{"compound": "Ba2LaMnSe5", "space_group": "Cmc21", "method": "r²SCAN+rVV10", "mean on site force constant (Ba) [N/m]": 64, "mean on site force constant (La) [N/m]": 108, "mean on site force constant (Mn) [N/m]": 116, "mean on site force constant (Se) [N/m]": 73}
{"compound": "Sr₆CuRu₂O₁₂", "space_group": "C2/m", "method": "r²SCAN", "mean on site force constant (Sr) [N/m]": 108, "mean on site force constant (Cu) [N/m]": 185, "mean on site force constant (Ru) [N/m]": 575, "mean on site force constant (O) [N/m]": 161}